- rutile TiO₂ (space group P4₂/mnm, No. 136), treated as non-magnetic: DFT (r2SCAN) formation energy per atom -3.30 eV/atom; vs experimental value: TiO2 (rutile, P42/mnm): formation enthalpy -944.75 kJ/mol (298.15 K, oxygen combustion calorimetry)
- Sc2Te1.125Se1.875 (space group Fddd), random alloy: r²SCAN+rVV10 formation energy per atom -1.75 eV/atom
- CuNi₁₄Mo (space group P4/mmm, No. 123): DFT (r2SCAN) formation energy per atom 0.03 eV/atom
- CoRuIrMgC (space group Pmmm, No. 47), 3/3 superlattice: DFT-PBEsol formation energy per atom -0.03 eV/atom
- IrSrF₆ (space group C2/m, No. 12): DFT (r2SCAN) formation energy per atom -2.68 eV/atom
- RhLa₃Te₂ (space group I4/mmm, No. 139): DFT (r2SCAN) formation energy per atom -1.45 eV/atom
- V₂Ni₂Si₃Ge (space group P4mm, No. 99): DFT-PBEsol formation energy per atom -0.29 eV/atom
- GaNbZr (space group I4/mmm, No. 139): DFT (r2SCAN) formation energy per atom -0.51 eV/atom
- CaSr₂P₂ (space group Pnma, No. 62): LAK formation energy per atom -1.18 eV/atom
- BaAl2O4 (space group P1): DFT (r2SCAN) formation energy per atom -3.33 eV/atom; vs experimental value: BaAl2O4 (P63): formation enthalpy -2326 kJ/mol, or -3.444 eV/atom
- VTaLi₄O₆ (space group C2, No. 5): r²SCAN+U formation energy per atom -2.67 eV/atom
- ZrW2N3 (space group Cm): DFT (r2SCAN) formation energy per atom -0.79 eV/atom
- TiCo₂Sr₃O₉ (space group C2, No. 5): r²SCAN+U formation energy per atom -2.40 eV/atom
- Pd₅YS (space group P4/mmm, No. 123): BEEF-vdW formation energy per atom -0.58 eV/atom
- La₄BrCl₃ (space group R3̄m, No. 166): r²SCAN+rVV10 formation energy per atom -1.83 eV/atom
- InAlB₄ (space group Pmmm, No. 47), 1/1 superlattice: DFT-PBEsol formation energy per atom 0.32 eV/atom
- ZnCo₂W (space group P4/mmm, No. 123): DFT-PBEsol formation energy per atom -0.05 eV/atom
- VO2 (space group Pbca): DFT (r2SCAN) formation energy per atom -2.62 eV/atom; vs experimental value: VO2 (α): formation enthalpy -2.467 eV/atom (298 K)
- RuIr₅Ta₂Ge₄ (space group I4/mmm, No. 139): hybrid DFT (HSE06) formation energy per atom -0.43 eV/atom
- Sr2Ni4GeP3 (space group Amm2): DFT-PBEsol (remark: doubtful: it relaxed to a cell whose proportions differ from the given one's by over 8%) formation energy per atom -0.78 eV/atom
- CuAuSn3 (space group P-1): DFT (r2SCAN) formation energy per atom 0.06 eV/atom
- NbTa₂Ti₂C₅ (space group R3m, No. 160): DFT (r2SCAN) formation energy per atom -0.81 eV/atom
- Ag₂Gd (space group I4/mmm, No. 139): BEEF-vdW, with its ensemble's spread formation energy per atom -0.28 eV/atom
- CoNiSe₄ (space group C2/m, No. 12): r²SCAN+rVV10 formation energy per atom -0.34 eV/atom